DFT results

| Crystal | Space group | System | Theory | Remark | Theoretical energy gap between occupied and unoccupied states [eV] |
|---|---|---|---|---|---|
| Cs2Au2SnS4 | C2/c, monoclinic | gallium-on-tin substitution, 1 in every 4 substituted | GW (G0W0 from r2SCAN) | - | 1.928 |
| TiSnPt2S8 | P3m1 | - | rVV10 | - | 0.039 |
| Nb4AsP3 | Pc, monoclinic | neutral arsenic monovacancy, 32-site supercell | HSE06 | doubtful | 0.000 |
| vysotskite (palladium(II) sulfide) | P4_2/m, tetragonal | antimony-on-palladium substitution (site 2 of 3), x_Sb = 6.25% | PBEsol | - | 0.000 |
| CaZnSb2 | C2/m, monoclinic | silver-on-zinc substitution, 1 in every 8 substituted | HSE06 | - | 0.000 |
| orthorhombic zinc silicon nitride | - | ruthenium-on-zinc substitution, x_Ru = 12.5% | AM05 | - | 0.442 |
| Chevrel-phase Mo3Se4 | - | gold-on-molybdenum substitution, 1 in every 12 substituted | r²SCAN | - | 0.000 |
| InGa7As3Sb5 | Pm | - | HSE06 | - | 0.149 |
| WMoS2Te2 | P-3m1 | neutral Te interstitial, 48-atom cell | r2SCAN+rVV10 | - | 0.000 |
| Ag2ZnSnSTe3 | Cm, monoclinic | bismuth-on-tellurium substitution (site 2 of 2), 1 in every 12 substituted | BEEF-vdW | - | 0.000 |
| lithium peroxide | C2/m, monoclinic | magnesium-on-lithium substitution, x_Mg = 6.25% | PBEsol | - | 0.770 |
| orthorhombic calcium titanium oxide | - | bismuth-on-calcium substitution, x_Bi = 25% | LDA | - | 0.000 |
| PbCdSeTe | P1, triclinic | indium-on-lead substitution (next to 3 Se), 1 in every 9 substituted | LDA | - | 0.000 |